Calculated properties

Crystal & Space group & Case & Functional & Remark & Result & expt. \\
\hline
In2MoO6 & P42/mnm, No. 136 & native In interstitial (In_{i}) & r2SCAN with HSE06 band edges & further charges may be stable & charge-state transition level (3+/2+) referenced to the VBM 2.00 eV; charge-state transition level (3+/2+) under the CBM 0.32 eV & - \\
GaGeNSr2 & P21/m, No. 11 & Si on the Ga site (Si_{Ga}) & HSE06 hybrid DFT & - & charge-state transition level (1+/0) referenced to the VBM 0.47 eV; charge-state transition level (1+/0) under the CBM 0.02 eV & - \\
γ-trisilicon tetranitride & - & Ti on the Si site (Ti_{Si}), site 8a at 0.12 0.12 0.12 & HSE06 hybrid DFT & - & charge-state transition level (0/1-) referenced to the VBM 3.88 eV; charge-state transition level (0/1-) under the CBM 0.87 eV & - \\
ordered Mg0.8Zn0.2O & C2/m, No. 12 & native Zn interstitial (Zn_{i}) & HSE06 hybrid DFT & further charges may be stable & charge-state transition level (2+/1+) referenced to the VBM 3.83 eV; charge-state transition level (2+/1+) under the CBM 1.57 eV; charge-state transition level (1+/0) referenced to the VBM 4.30 eV; charge-state transition level (1+/0) under the CBM 1.10 eV & - \\
wurtzite gallium monoarsenide & - & Mg on the Ga site (Mg_{Ga}) & HSE06 hybrid DFT & - & charge-state transition level (0/1-) referenced to the VBM 0.04 eV; charge-state transition level (0/1-) under the CBM 1.31 eV & GaAs (F-43m): defect level above the valence band 28.4 meV (for Mg, acceptor on Ga site), defect level above the valence band 0.03 eV (for Mg, simple acceptor) \\
Zr5Ti7O24 & Pc & Ti vacancy, site 2a at 0.35 0.08 0.75 & HSE06 hybrid DFT & - & charge-state transition level (4+/3+) referenced to the VBM 0.67 eV; charge-state transition level (4+/3+) under the CBM 4.17 eV; charge-state transition level (1+/0) referenced to the VBM 1.52 eV; charge-state transition level (1+/0) under the CBM 3.32 eV; charge-state transition level (0/4-) referenced to the VBM 1.94 eV; charge-state transition level (0/4-) under the CBM 2.89 eV & - \\
a-AlN & - & interstitial Ag (Ag_{i}), mean over sites & HSE06 hybrid DFT & this method failed its lab check in oxides; a learned potential made the glass; the carrier often lies away from the defect & charge-state transition level (1+/0) referenced to the VBM 2.90 eV; charge-state transition level (1+/0) under the CBM 0.61 eV; charge-state transition level (0/1-) referenced to the VBM 2.74 eV; charge-state transition level (0/1-) under the CBM 0.77 eV & - \\